Task: estimate the r2SCAN result for BaHf12C3N12 (space group C2/m).
Answer: total magnetic moment 0.00 μB/formula unit

Task: estimate the LAK result for Mn2FePt3 (space group Cmmm) (remark: another spin order may be lower).
Answer: magnetic moment 11.97 μB per formula unit

Q: What does r2SCAN give for Li2HfN2 (space group P63mc)?
A: The magnetic moment is 0.00 μB/formula unit.

Q: What does PBEsol give for CrGa (space group I41/amd) (remark: not the ground state)?
A: The net magnetic moment is 1.95 μB per formula unit.

Q: What does r²SCAN+rVV10 give for TiTa2O7 (space group Pnma)?
A: The total spin moment per formula unit is 0.00 μB.

Task: estimate the LDA result for CoNiAl2 (space group P4/mmm).
Answer: total spin moment per formula unit 0.00 μB

Task: estimate the PBEsol result for VLiI2F (space group P2/m).
Answer: total spin moment per formula unit 0.00 μB

Q: What does r²SCAN+rVV10 give for YInSe2 (space group R-3m)?
A: The total spin moment per formula unit is 0.00 μB.